Calculated properties

* Hf₆AlGa₂N₃ in C2/m: DFT (r2SCAN) cell volume 371.3 Å³, number of atoms in the cell 24
* BaCuScS3 in P21/m: HSEsol unit cell volume 259.0 Å³, number of formula units Z 2, volume per atom 21.58 Å³
* Na₅As₃ in P4/mmm: DFT (r2SCAN) unit cell volume 171.2 Å³, number of formula units Z 1
* Hg₂BrCl in I4mm: r2SCAN+rVV10 unit cell volume 227.3 Å³, number of formula units Z 2, volume per atom 28.41 Å³
* InSnBi in Pnma: DFT (PBEsol) cell volume 337.3 Å³, number of atoms in the cell 12
* rutile GeO₂: SevenNet-l3i5+D3(BJ) (machine-learned potential) volume of the conventional unit cell (Z = 2) 57.40 Å³, volume per atom 9.567 Å³
* CsMnBr₃ in P6₃/mmc: r2SCAN+rVV10 unit cell volume (10 atoms) 315.7 Å³
* Cu₂CoO₄ in P1̄: DFT (r2SCAN) cell volume V 72.10 Å³, number of formula units Z 1, volume per atom 10.30 Å³
* BaMn2Si2 in I4/mmm: MACE-MPA-0 (machine-learned potential) (remark: doubtful: it relaxed to a cell whose proportions differ from the given one's by over 8%) unit cell volume 204.3 Å³, number of atoms in the cell 10
* Sn₂Ge₃ in C2/m: MACE-MPA-0 (machine-learned potential) unit cell volume (20 atoms) 555.4 Å³
* luzonite-type InGa₃P₄: PET-OMat-S+D3(BJ) (machine-learned potential) unit-cell volume 171.7 Å³, number of formula units Z 1
* FeMnNi₂ in F4̄3m: MACE-MPA-0 (machine-learned potential) (remark: not the ground state) volume of the conventional unit cell (16 atoms) 184.2 Å³, volume per atom 11.51 Å³
* LiGaSiTeS3 in P1: DFT (r2SCAN) unit-cell volume (7 atoms) 164.8 Å³
* BS in Fmm2: DFT (LDA) unit cell volume 214.5 Å³, number of formula units Z 8, volume per atom 13.41 Å³
* BaHfN₂ in P4/nmm: DFT (PBEsol) unit cell volume (Z = 2) 139.6 Å³, volume per atom 17.45 Å³
* CrN₂ in P6̄m2: vdW-DF3-opt1 volume of the unit cell 23.26 Å³, number of formula units Z 1
* ZnSiO3 in C2/m: MACE-MPA-0 (machine-learned potential) volume of the unit cell 197.8 Å³, number of atoms in the cell 20, volume per atom 9.890 Å³
* SnCdZn₂O₄ in Pm: vdW-DF-C09 conventional cell volume 107.7 Å³, number of formula units Z 1
* LuWN₃ in C2/m: MACE-MPA-0 (machine-learned potential) (remark: doubtful: it relaxed to a cell whose proportions differ from the given one's by over 8%) unit-cell volume (Z = 4) 283.7 Å³
* Li2Fe(SO4)2 in P21/c: r2SCAN+U cell volume (Z = 2) 306.8 Å³
* Ag3AsO4 in P-43n: DFT (r2SCAN) cell volume (16 atoms) 232.0 Å³
* TaW₆ in C2/m: CHGNet 0.3.0 (machine-learned potential) cell volume V 230.1 Å³, number of formula units Z 2, volume per atom 16.43 Å³
* La₂Yb₂Te₅ in Pnma: r2SCAN+rVV10 unit cell volume 1167 Å³, number of atoms in the cell 36
* KLi₂As in Pmmn: DFT (r2SCAN) unit cell volume 186.6 Å³, number of atoms in the cell 8, volume per atom 23.32 Å³
* Sr₂CN₂F₂ in P3̄m1: SevenNet-l3i5+D3(BJ) (machine-learned potential) volume of the conventional unit cell 119.2 Å³, number of atoms in the cell 7, volume per atom 17.03 Å³
* KS in Immm: DFT (PBEsol) unit cell volume (8 atoms) 254.1 Å³
* BaSrTiSe₄ in P2₁/m: PBE0+SOC unit cell volume 428.4 Å³, number of atoms in the cell 14
* NbV2O3 in P4/mmm: DFT (r2SCAN) volume of the unit cell 66.06 Å³, number of formula units Z 1
* CrPd2Cu in Fmmm: MACE-MPA-0 (machine-learned potential) cell volume V 230.6 Å³, number of atoms in the cell 16
* K2TaNbO6 in Fm-3m: SevenNet-0 (machine-learned potential) volume of the unit cell (40 atoms) 528.9 Å³
* EuFe₂P₂ in I4/mmm: DFT (r2SCAN) (remark: doubtful: it relaxed to a cell whose proportions differ from the given one's by over 8%) unit-cell volume (10 atoms) 163.8 Å³
* HfNbPd in P4/nmm: DFT (r2SCAN) volume of the unit cell (Z = 2) 108.5 Å³, volume per atom 18.09 Å³